| compound | space group | case | theory | remark | result |
|---|---|---|---|---|---|
| MnTiF₆ | R3̄ | - | r2SCAN+U shifted to the HSE06 gap | - | onset of direct absorption at 1 per μm 3.94 eV; calculated onset above band gap 0.00 eV; onset of direct absorption at 10 per μm 3.99 eV; direct absorption at 589 nm 0.00 per μm; efficiency of an ideal solar cell 0.5 μm thick by direct absorption 0.1 % |
| fluorite CaF₂ | - | lanthanum–sodium complex (La_Ca–Na_Ca) | DFT-HSE06 | the host may rearrange around La_Ca–Na_Ca(-2); shallow levels aren't counted | lowest stable charge -2 e |
| Ta₂CrRu | P4/mmm | - | DFT-r2SCAN | - | formation energy -0.29 eV per atom |
| Ta₄N₅ | I4/m | Ta 4f7/2 core level | DFT-HSE06 | - | binding energy from the Fermi level 23.99 eV |
| amorphous Ge₃₁As₁₉Se₅₀ | - | - | r2SCAN with HSE06's shift | a learned potential made the glass; this method failed a lab check: Tauc gap, between like materials | calculated Tauc gap 1.109 eV |
| Mg6La2Si3 | P31m | neutral Mg vacancy (7-fold site), 66-atom cell, from the pure elements | DFT-PBEsol | - | formation energy 1.53 eV |
| Li₄Sr₃Si₂N₆ | C2/m | free carriers (electrons) | r2SCAN with spin–orbit coupling | - | Seebeck coefficient at 600 K (doping 1e+18 per cm³) -599 μV/K; Seebeck coefficient at 600 K (doping 1e+19 per cm³) -401 μV/K; Seebeck coefficient at 600 K (doping 1e+20 per cm³) -208 μV/K; Seebeck coefficient at 600 K (doping 1e+21 per cm³) -64 μV/K |
| Sc₂Cu₂Sn | Cmmm | - | DFT-r2SCAN | - | volume 18.2 Å³ per atom |